orthorhombic UAc2KO6 [No. 58] was studied in r²SCAN+U, where its conventional cell volume (20 atoms) equals 378.6 Å³.